Calculated properties

1. Ir₅Ta₄ (space group I4/mmm): r2SCAN meta-GGA unscreened Drude ħω_p 3.35 eV, minimum Drude plasma frequency over polarization directions 2.80 eV, energy of the lowest plasmon mode 9.90 eV, solar absorptance αs (opaque) 45 %, T_vis of a 10 nm film 14 %, hyperbolic bandwidth 0.00 eV